Simulation summary

When Ni2PtB [Cmcm] is calculated with DFT-r2SCAN, the convex hull distance ΔE_hull is 13 meV/atom, the E_coh per atom is 5.54 eV/atom, the DOS at the Fermi level is 0.48 per eV per atom, the Sommerfeld parameter γ from the bare DOS at E_F is 4.52 mJ/(mol K²), the volumetric mass density is 12.86 g/cm^3 and the formation enthalpy with spin-orbit coupling is -0.234 eV/atom.
We ran DFT-r2SCAN on HfAl2Si [Cmcm] and found that its convex hull distance ΔE_hull is 85 meV/atom, its E_coh per atom is 4.90 eV/atom, its DOS at the Fermi level is 0.29 per eV per atom, its Sommerfeld parameter γ from the bare DOS at E_F is 2.68 mJ/(mol K²), its volumetric mass density is 6.63 g/cm^3 and its formation enthalpy with spin-orbit coupling is -0.349 eV/atom.
When amorphous Sn20.1Al14In1.8O64 is calculated with r²SCAN+rVV10 (remark: a learned potential made the glass), the S_vib at room temperature is 2.06 k_B per atom and the zero-point energy per atom is 76.5 meV/atom.
We ran DFT-r2SCAN on LaRh [P63/mmc] and found that its convex hull distance ΔE_hull is 0.0 meV/atom, its E_coh per atom is 5.50 eV/atom, its DOS at the Fermi level is 0.32 per eV per atom, its Sommerfeld parameter γ from the bare DOS at E_F is 1.52 mJ/(mol K²) and its volumetric mass density is 8.11 g/cm^3.
When La2Pd3AuP4 [P-4m2] is calculated with DFT-r2SCAN, the convex hull distance ΔE_hull is 56 meV/atom, the E_coh per atom is 4.69 eV/atom, the DOS at the Fermi level is 0.28 per eV per atom, the Sommerfeld parameter γ from the bare DOS at E_F is 6.5 mJ/(mol K²), the volumetric mass density is 8.26 g/cm^3 and the formation enthalpy with spin-orbit coupling is -0.981 eV/atom.
When ZrTiGa [P4/nmm] is calculated with DFT-r2SCAN, the convex hull distance ΔE_hull is 0.0 meV/atom, the E_coh per atom is 4.94 eV/atom, the DOS at the Fermi level is 0.66 per eV per atom, the Sommerfeld parameter γ from the bare DOS at E_F is 4.65 mJ/(mol K²) and the volumetric mass density is 6.18 g/cm^3.
When Nb6C3N [R3] is calculated with DFT-r2SCAN, the convex hull distance ΔE_hull is 42 meV/atom, the E_coh per atom is 7.37 eV/atom, the DOS at the Fermi level is 0.56 per eV per atom, the Sommerfeld parameter γ from the bare DOS at E_F is 13.2 mJ/(mol K²) and the volumetric mass density is 7.84 g/cm^3.
When BeSiAsP [Cc] is calculated with r²SCAN, harmonic, the ω_upper/ω_lower of the lowest phonon gap (r2SCAN, 1 if none) is 1.2, the zero-point energy (ZPE) calculated with r2SCAN is 63.6 meV/atom and the r²SCAN-calculated S_vib at 298 K is 76.8 J/(mol K).
When amorphous Ti50Hf30La20 oxide is calculated with r²SCAN+rVV10 (remark: a learned potential made the glass), the S_vib at room temperature is 2.35 k_B per atom and the zero-point energy per atom is 68.8 meV/atom.
When Ti8SnGeN4O2 [Imm2] is calculated with PBEsol+DMFT, the coefficient of the T-linear term in the electronic heat capacity is 22.77 mJ/(mol K²).
When La6ZnGa5 [Immm] is calculated with DFT-r2SCAN, the convex hull distance ΔE_hull is 56 meV/atom, the E_coh per atom is 3.85 eV/atom, the DOS at the Fermi level is 0.71 per eV per atom, the Sommerfeld parameter γ from the bare DOS at E_F is 19.9 mJ/(mol K²) and the volumetric mass density is 6.43 g/cm^3.
We ran DFT-r2SCAN on A15 Nb3Ir and found that its coefficient of linear expansion at room temperature averaged over the three principal axes is 5.343 ppm/°C, its Grüneisen constant γ at room temperature is 1.611, its C_p at room temperature is 96.72 J/(mol K) and its entropy at 298.15 K is 131.80 J/(mol K).
We ran DFT-r2SCAN on Sc3Ti4 [P63/m] and found that its convex hull distance ΔE_hull is 84 meV/atom, its E_coh per atom is 4.32 eV/atom, its DOS at the Fermi level is 0.93 per eV per atom, its Sommerfeld parameter γ from the bare DOS at E_F is 15.26 mJ/(mol K²) and its volumetric mass density is 3.80 g/cm^3.
When Ti3Pt [Pm-3n] is calculated with PBEsol+DMFT, the coefficient of the T-linear term in the electronic heat capacity is 16.272 mJ/(mol K²).
We ran a learned potential, harmonic, on a structure that the potential relaxed and DFT didn't on SrCo2In9 [P6/mmm] (element: Sr) and found that its upper-to-lower edge frequency ratio of the lowest phonon band gap (machine-learning potential, 1 if no gap) is 1.08, its zero-point energy from a machine-learned potential is 21.8 meV/atom, its vibrational entropy at 298 K from a machine-learning potential is 516 J/(mol K), its Sr-projected average phonon frequency ⟨ω⟩ (ML potential) is 59 1/cm and its rms displacement of Sr along one axis at 298 K from a machine-learned potential is 0.184 angstrom.
When MgTi2O4 [I41/a] is calculated with r²SCAN+U, the lattice vibrational entropy at 50 K is 2.8 J/(mol K), the lattice vibrational entropy at 100 K is 16.8 J/(mol K), the lattice vibrational entropy at 200 K is 63.0 J/(mol K), the lattice vibrational entropy at 298 K is 108.5 J/(mol K), the lattice vibrational entropy at 600 K is 212.8 J/(mol K) and the lattice vibrational entropy at 1000 K is 297.5 J/(mol K).
We ran r²SCAN+rVV10 on CoN2F2 [P-3m1] and found that its lattice vibrational entropy at 50 K is 17.0 J/(mol K), its lattice vibrational entropy at 100 K is 48.5 J/(mol K), its lattice vibrational entropy at 200 K is 103.0 J/(mol K), its lattice vibrational entropy at 298 K is 142.5 J/(mol K), its lattice vibrational entropy at 600 K is 219.5 J/(mol K) and its lattice vibrational entropy at 1000 K is 278.5 J/(mol K).
When Th2PuSe3 [P-3m1] is calculated with r²SCAN+rVV10, the convex hull distance ΔE_hull is 8 meV/atom, the E_coh per atom is 5.88 eV/atom, the DOS at the Fermi level is 0.71 per eV per atom, the Sommerfeld parameter γ from the bare DOS at E_F is 10.02 mJ/(mol K²), the volumetric mass density is 10.15 g/cm^3 and the formation enthalpy with spin-orbit coupling is -1.764 eV/atom.
When NiSbP [P21/c] is calculated with DFT-r2SCAN, the convex hull distance ΔE_hull is 71 meV/atom, the E_coh per atom is 3.78 eV/atom, the DOS at the Fermi level is 0.37 per eV per atom, the Sommerfeld parameter γ from the bare DOS at E_F is 2.64 mJ/(mol K²), the volumetric mass density is 6.77 g/cm^3 and the formation enthalpy with spin-orbit coupling is -0.252 eV/atom.
When Ba3B2N4 [P212121] is calculated with DFT-r2SCAN, the constant-volume heat capacity at 50 K is 57.6 J/(mol K), the constant-volume heat capacity at 100 K is 107.1 J/(mol K), the constant-volume heat capacity at 200 K is 148.5 J/(mol K), the constant-volume heat capacity at 298 K is 169.2 J/(mol K), the constant-volume heat capacity at 600 K is 198.0 J/(mol K) and the constant-volume heat capacity at 1000 K is 212.4 J/(mol K).
We ran DFT-r2SCAN on Mg14ZnAl [Amm2] and found that its convex hull distance ΔE_hull is 32 meV/atom, its E_coh per atom is 1.80 eV/atom, its DOS at the Fermi level is 0.38 per eV per atom, its Sommerfeld parameter γ from the bare DOS at E_F is 14.2 mJ/(mol K²) and its volumetric mass density is 2.09 g/cm^3.
When Nd4MgRu [F-43m] is calculated with DFT-r2SCAN, the convex hull distance ΔE_hull is 0.0 meV/atom, the DOS at the Fermi level is 0.89 per eV per atom, the Sommerfeld parameter γ from the bare DOS at E_F is 12.66 mJ/(mol K²) and the volumetric mass density is 6.65 g/cm^3.
When Ti4GeB4N [R3m] (element: Ge) is calculated with a learned potential, harmonic, at constant volume, without any electrons' part, on a structure that the potential relaxed and DFT didn't, the lattice specific heat C_v at 298 K (harmonic phonons, ML potential) is 167 J/(mol K).
When V3As2 [P4/m] (under biaxial strain of -3% in the (110) plane) is calculated with PBEsol+DMFT, the coefficient of the T-linear term in the electronic heat capacity is 19.660 mJ/(mol K²).
We ran DFT-r2SCAN on Pt5AgSi [P4/mmm] and found that its convex hull distance ΔE_hull is 52 meV/atom, its E_coh per atom is 5.45 eV/atom, its DOS at the Fermi level is 0.73 per eV per atom, its Sommerfeld parameter γ from the bare DOS at E_F is 11.97 mJ/(mol K²), its volumetric mass density is 16.87 g/cm^3 and its formation enthalpy with spin-orbit coupling is -0.288 eV/atom.
When Sr3Pd2Ag9 [Immm] is calculated with DFT-r2SCAN, the convex hull distance ΔE_hull is 46 meV/atom, the E_coh per atom is 3.06 eV/atom, the DOS at the Fermi level is 0.35 per eV per atom, the Sommerfeld parameter γ from the bare DOS at E_F is 11.3 mJ/(mol K²) and the volumetric mass density is 7.80 g/cm^3.
When Zr3O [P6322] is calculated with DFT-r2SCAN, the lattice vibrational entropy at 50 K is 7.6 J/(mol K), the lattice vibrational entropy at 100 K is 31.6 J/(mol K), the lattice vibrational entropy at 200 K is 77.2 J/(mol K), the lattice vibrational entropy at 298 K is 110.8 J/(mol K), the lattice vibrational entropy at 600 K is 176.4 J/(mol K) and the lattice vibrational entropy at 1000 K is 226.4 J/(mol K).
We ran PBEsol+DMFT on a (10-10)-oriented film of Ti6CuTe2 (thickness: approx. 12 Å, indexing: ordered cell, substitution: Zr for outermost Ti) and found that its coefficient of the T-linear term in the electronic heat capacity is 39.717 mJ/(mol K²).
When ScFe6In6 [Immm] is calculated with DFT-r2SCAN, the convex hull distance ΔE_hull is 87 meV/atom, the E_coh per atom is 3.61 eV/atom, the DOS at the Fermi level is 0.59 per eV per atom, the Sommerfeld parameter γ from the bare DOS at E_F is 18.2 mJ/(mol K²) and the volumetric mass density is 7.94 g/cm^3.
When ordered TiSn0.25Si0.75 [P21/m] is calculated with r²SCAN, quasi-harmonic to first order, at constant pressure, with the electrons' part, if any, the C_p(300 K) from r2SCAN is 44.8 J/(mol K).
We ran PBEsol+DMFT on ScRhPtZn [F-43m] and found that its coefficient of the T-linear term in the electronic heat capacity is 4.992 mJ/(mol K²).
We ran DFT-r2SCAN on LaZnAsO [R-3m] and found that its constant-volume heat capacity at 50 K is 26.8 J/(mol K), its constant-volume heat capacity at 100 K is 58.4 J/(mol K), its constant-volume heat capacity at 200 K is 83.6 J/(mol K), its constant-volume heat capacity at 298 K is 91.6 J/(mol K), its constant-volume heat capacity at 600 K is 97.6 J/(mol K) and its constant-volume heat capacity at 1000 K is 98.8 J/(mol K).